First-principles data

Formula & Symmetry & Functional & Result \\
\hline
Ca$_2$NiTe$_4$O$_{10}$Cl$_2$ & P-1, #2 & HSE & theoretical E$_g$ (direct) 4.54 eV; theoretical E$_g$ (with SOC) 4.37 eV \\
Sc2ZrRh & P4/mmm & r²SCAN & E$_f$ -0.5 eV atom⁻¹ \\